AlZr$_{8}$ in I4/mmm by r2SCAN meta-GGA => average QTAIM atomic volume of Zr 22.0 Å^3, average QTAIM atomic volume of Al 24.9 Å^3
Au$_{2}$PdZn$_{8}$ in Imm2 by r2SCAN meta-GGA => average QTAIM atomic volume of Pd 18.5 Å^3, average QTAIM atomic volume of Au 21.8 Å^3, average QTAIM atomic volume of Zn 13.1 Å^3
Sr3Ni4Zn2 in C2/m by r2SCAN meta-GGA => average QTAIM atomic volume of Sr 20.5 Å^3, average QTAIM atomic volume of Ni 20.6 Å^3, average QTAIM atomic volume of Zn 20.3 Å^3
GaO$_{6}$ScZn$_{3}$ in R3m by r2SCAN meta-GGA => average QTAIM atomic volume of Zn 10.4 Å^3, average QTAIM atomic volume of Sc 8.6 Å^3, average QTAIM atomic volume of Ga 7.8 Å^3, average QTAIM atomic volume of O 13.1 Å^3
C$_{15}$H$_{6}$F$_{3}$NO$_{6}$S in P$\bar{1}$ by r2SCAN+rVV10 => average QTAIM atomic volume of C 9.0 Å^3, average QTAIM atomic volume of H 5.2 Å^3, average QTAIM atomic volume of O 16.0 Å^3, average QTAIM atomic volume of N 20.9 Å^3, average QTAIM atomic volume of S 5.3 Å^3, average QTAIM atomic volume of F 15.3 Å^3
O$_{12}$PbPu$_{3}$Tl$_{4}$ in Im$\bar{3}$m by r2SCAN+U => average QTAIM atomic volume of Tl 25.9 Å^3, average QTAIM atomic volume of Pb 19.5 Å^3, average QTAIM atomic volume of Pu 13.8 Å^3, average QTAIM atomic volume of O 13.8 Å^3
CaCuGe$_{2}$Mg in I$\bar{4}$m2 by r2SCAN meta-GGA => average QTAIM atomic volume of Ca 14.3 Å^3, average QTAIM atomic volume of Mg 6.1 Å^3, average QTAIM atomic volume of Cu 18.6 Å^3, average QTAIM atomic volume of Ge 28.7 Å^3
Al$_{11}$MnSr in C2/m by r2SCAN meta-GGA => average QTAIM atomic volume of Sr 18.1 Å^3, average QTAIM atomic volume of Mn 18.7 Å^3, average QTAIM atomic volume of Al 17.3 Å^3
AlCu$_{2}$ in Cmcm by r2SCAN meta-GGA => average QTAIM atomic volume of Cu 14.8 Å^3, average QTAIM atomic volume of Al 7.5 Å^3
CaRh$_{4}$Th in F$\bar{4}$3m by r2SCAN meta-GGA => average QTAIM atomic volume of Ca 12.1 Å^3, average QTAIM atomic volume of Th 21.3 Å^3, average QTAIM atomic volume of Rh 18.6 Å^3
TaPdPtCu in I-4m2 by r2SCAN meta-GGA => average QTAIM atomic volume of Ta 12.7 Å^3, average QTAIM atomic volume of Pd 15.6 Å^3, average QTAIM atomic volume of Pt 18.7 Å^3, average QTAIM atomic volume of Cu 11.5 Å^3
S$_{3}$Ti$_{2}$ in C2/m by r2SCAN meta-GGA => average QTAIM atomic volume of Ti 9.2 Å^3, average QTAIM atomic volume of S 23.0 Å^3
PtRh$_{5}$Sc$_{6}$ in Cmmm by r2SCAN meta-GGA => average QTAIM atomic volume of Sc 10.1 Å^3, average QTAIM atomic volume of Rh 23.0 Å^3, average QTAIM atomic volume of Pt 25.3 Å^3
Al$_{2}$CoRu in P4/mmm by r2SCAN meta-GGA => average QTAIM atomic volume of Co 16.4 Å^3, average QTAIM atomic volume of Ru 23.2 Å^3, average QTAIM atomic volume of Al 5.1 Å^3
CuTiZr$_{4}$ in P4/mmm by r2SCAN meta-GGA => average QTAIM atomic volume of Zr 21.0 Å^3, average QTAIM atomic volume of Ti 19.3 Å^3, average QTAIM atomic volume of Cu 19.8 Å^3
NiSe$_{2}$Te in P2$_{1}$ by r2SCAN+rVV10 => average QTAIM atomic volume of Ni 13.9 Å^3, average QTAIM atomic volume of Te 26.3 Å^3, average QTAIM atomic volume of Se 26.4 Å^3
Hg$_{2}$SSe$_{2}$Tl$_{2}$ in P$\bar{1}$ by r2SCAN+rVV10 => average QTAIM atomic volume of Tl 29.9 Å^3, average QTAIM atomic volume of Hg 24.5 Å^3, average QTAIM atomic volume of Se 30.9 Å^3, average QTAIM atomic volume of S 25.5 Å^3
Y6IO12 in R-3 by r2SCAN meta-GGA => average QTAIM atomic volume of Y 12.5 Å^3, average QTAIM atomic volume of I 11.3 Å^3, average QTAIM atomic volume of O 14.6 Å^3
InIrMg$_{4}$ in C2/c by r2SCAN meta-GGA => average QTAIM atomic volume of Mg 8.6 Å^3, average QTAIM atomic volume of Ir 40.0 Å^3, average QTAIM atomic volume of In 53.5 Å^3
Zr3NbCo8 in R3m by r2SCAN meta-GGA => average QTAIM atomic volume of Zr 13.5 Å^3, average QTAIM atomic volume of Nb 15.3 Å^3, average QTAIM atomic volume of Co 13.6 Å^3
Ge$_{2}$Mg$_{7}$Pt in P3m1 by r2SCAN meta-GGA => average QTAIM atomic volume of Mg 7.3 Å^3, average QTAIM atomic volume of Pt 53.6 Å^3, average QTAIM atomic volume of Ge 49.0 Å^3
Au$_{2}$BaGeSe$_{2}$Te$_{2}$ in C2 by r2SCAN+rVV10 => average QTAIM atomic volume of Ba 29.4 Å^3, average QTAIM atomic volume of Au 27.8 Å^3, average QTAIM atomic volume of Ge 17.5 Å^3, average QTAIM atomic volume of Te 37.4 Å^3, average QTAIM atomic volume of Se 32.0 Å^3
C$_{6}$H$_{20}$N$_{2}$O$_{9}$Pt in P$\bar{1}$ by r2SCAN+rVV10 => average QTAIM atomic volume of N 13.6 Å^3, average QTAIM atomic volume of H 3.5 Å^3, average QTAIM atomic volume of Pt 12.8 Å^3, average QTAIM atomic volume of C 7.4 Å^3, average QTAIM atomic volume of O 16.7 Å^3
Ag$_{2}$MgSc$_{8}$ in C2/m by r2SCAN meta-GGA => average QTAIM atomic volume of Sc 17.9 Å^3, average QTAIM atomic volume of Mg 28.2 Å^3, average QTAIM atomic volume of Ag 35.4 Å^3